CoAg5 intermetallic [Cmmm] was studied in r²SCAN+rVV10 (remark: not the ground state), where its cell volume V equals 194.4 Å³, its number of formula units Z equals 2 and its volume per atom equals 16.20 Å³.
Ru5Pt3 [Amm2] was studied in r²SCAN+SOC, where its unit cell volume equals 226.4 Å³ and its number of atoms in the cell equals 16.
Within DFT-PBE, Sc3Ti2Ga4 intermetallic [P63/mcm] is found to have a volume of the unit cell of 330.1 Å³ and a number of formula units Z of 2.
Within DFT-PBE, gamma-CuBr [F-43m] is found to have a cell volume V (8 atoms) of 187.7 Å³.
PbSi6C7 [R3m] was studied in DFT-PBEsol, where its conventional cell volume (hexagonal axes, 42 atoms) equals 475.0 Å³ and its volume per atom equals 11.31 Å³.
the vanadium indium antimonide V6InSb [Pm-3] was studied in PET-OMat-S (machine-learned potential), where its unit cell volume equals 121.8 Å³ and its number of formula units Z equals 1.
Within DFT-PBEsol, Hf4GaC2Te [Amm2] is found to have a unit cell volume (Z = 2) of 263.3 Å³.
Within DFT-PBEsol, Ca4Cu3IrN4 [Cmmm] is found to have a conventional cell volume of 364.8 Å³ and a number of formula units Z of 2.
KGeAs [P3m1] was studied in DFT-r2SCAN, where its cell volume (3 atoms) equals 81.82 Å³.
Within PET-OMAD-S (machine-learned potential), GeSi7 [R3] is found to have a volume of the conventional unit cell (hexagonal axes) of 438.1 Å³, a number of formula units Z of 3 and a volume per atom of 18.25 Å³.
Within DFT-r2SCAN, BaGa2ZrO6 [P4/mmm] is found to have a cell volume of 113.6 Å³, a number of formula units Z of 1 and a volume per atom of 11.36 Å³.
the manganese iridium antimonide MnIrSb6 [C2/m] was studied in r²SCAN+rVV10, where its unit cell volume equals 821.4 Å³ and its number of atoms in the cell equals 32.
In5AlN6 [Pmm2] was studied in GFN1-xTB (tight binding), where its cell volume equals 197.3 Å³, its number of atoms in the cell equals 12 and its volume per atom equals 16.44 Å³.
Sc3ZrNb2N6 [Cmcm] was studied in DFT-PBEsol, where its unit-cell volume (48 atoms) equals 521.3 Å³.
CsTi9Al2Bi3 intermetallic [P-3m1] was studied in r²SCAN+rVV10, where its cell volume V equals 651.9 Å³ and its number of formula units Z equals 2.
Within DFT-r2SCAN, MgSc4C2S [P-6m2] is found to have a volume of the conventional unit cell (Z = 1) of 140.7 Å³ and a volume per atom of 17.59 Å³.